Simulation summary

## Li2Ca2NdYF12 (space group C2)
r²SCAN0 results
remark: 4f levels left out
computed least direct gap: 10.59 eV
computed band gap with spin-orbit coupling: 10.57 eV

## xenon fluoride nitrate (XeNO3F) (space group P21/c)
hybrid DFT (HSE06) results
computed least direct gap: 4.45 eV
computed band gap with spin-orbit coupling: 4.44 eV
computed least direct gap with spin-orbit coupling: 4.44 eV

## Lu2SCl4 (space group P-1)
hybrid DFT (HSE06) results
computed least direct gap: 4.74 eV

## AgCd2PuO6 (space group R3)
DFT (r2SCAN) results
computed least direct gap: 1.01 eV
computed band gap with spin-orbit coupling: 0.81 eV